Calculated properties

formula, symmetry, functional, remark, total spin moment [μB per formula unit]
orthorhombic La₄MnFeO₈, "Cmmm, no. 65", PBE+U, another spin order may be lower, 0.99
rhombohedral Cu₂ReO₃(CN)₃, "R3, no. 146", r2SCAN, -, 0.00
Cs2Ta4O11, P-3m1, r2SCAN, -, 0.00
orthorhombic Ta₆Mo₅Os, "Immm, no. 71", r2SCAN+rVV10, -, 0.00
orthorhombic TbFe₂Al₁₀, "Cmcm, no. 63", r2SCAN, 4f moments left out, 0.00
orthorhombic lutetium digermanate, "Fdd2, no. 43", r2SCANh, -, 0.00
Bi3InTe6, P21/m, r2SCAN+rVV10, -, 0.00
rhombohedral RbNdS₂, "R3̄m, no. 166", PBEsol+SOC, other calculations of this phase find no net moment, 2.95
triclinic Mg₈Cd₈O₁₅Te, "P1, no. 1", r2SCANh, -, 0.00
monoclinic BaLaScZrO₆, "C2/m, no. 12", LDA, -, 0.00
tetragonal OsPdPt₇Pb, "I4/mmm, no. 139", r2SCAN, -, 0.00
monoclinic Ba₂N₂Te, "C2/m, no. 12", r2SCAN+D3, -, 0.4
LiInS2, Pnnm, r2SCAN+rVV10, -, 0.00
trigonal BaBVO₅, "P3₂21, no. 154", PBE+U, -, 0.00
monoclinic AuRhGe₂S₆, "Pc, no. 7", r2SCAN+rVV10, -, 0.00
CaIn2, P63/mmc, r2SCAN+rVV10, -, 0.00
orthorhombic CoSbO₂(PO₄), "Fddd, no. 70", r2SCAN+U+rVV10, -, 0.00
tetragonal KCuVN₂, "P4̄m2, no. 115", LDA, another spin order may be lower, 0.51
cubic PuZn₂, "Fd3̄m, no. 227", PBEsol, other calculations of this phase find no net moment, 5.40
orthorhombic Ca₃MgTe₄, "Cmmm, no. 65", r2SCAN, -, 0.00
monoclinic KLiSi₁₀O₂₁, "P2/c, no. 13", r2SCAN+rVV10, -, 0.00
ε-tricobalt nitride, -, PBEsol, other calculations of this phase find no net moment, 2.45
rhombohedral Mg₂CrNbO₆, "R3, no. 146", r2SCAN+rVV10, -, 0.00
Mg2ZrO4, C2/m, r2SCANh, -, 0.00